Computed values

Formula  Symmetry  Method  Remark  E$_{f}$ [eV per atom]
AlZnRb$_{2}$As$_{2}$Br  Cmme  r2SCAN  -  -1.0
Sn$_{2}$Ti$_{5}$P$_{2}$  Cmce  r2SCAN  -  -0.8
AlGa$_{2}$As$_{3}$  F222  r2SCAN  doubtful: it includes the strain energy of another functional's geometry  0.0
MoWO$_{6}$  Pm  r2SCAN+rVV10  -  -2.2
Ga$_{4}$Ir$_{3}$RhLa$_{2}$  P$\bar{4}$m2  r2SCAN  -  -0.8
GaPd$_{2}$Ba$_{5}$  I4/mcm  r2SCAN  -  -0.4
PdSrBr$_{6}$  R$\bar{3}$m  LDA  doubtful: it includes the strain energy of another functional's geometry  -1.2
C$_{14}$H$_{12}$CdN$_{4}$OS$_{2}$  C2/c  r2SCAN+rVV10  -  -0.1